Computed values

the titanium tin sulfide TiSnS$_4$ (#10) was studied in r²SCAN+rVV10, where its formation energy from the elements equals -0.94 eV atom⁻¹. Within r2SCAN meta-GGA, intermetallic La$_7$Co$_2$Sn$_3$ (#65) is found to have a formation energy from the elements of -0.50 eV atom⁻¹. Within r2SCAN meta-GGA, CaLaZnTaO$_6$ (#8) is found to have a formation energy from the elements of -3.08 eV atom⁻¹. Ru$_3$HgSiGe (#139) was studied in r2SCAN meta-GGA, where its formation energy from the elements equals -0.15 eV atom⁻¹.